DFT results

r²SCAN gives interstitial C in A15 Nb₃Te a binding energy of one added C atom of -2.33 eV, a volume that one added C atom takes up of 15.1 Å³ and a change of the cell's net moment with one C atom added of 0.00 μB.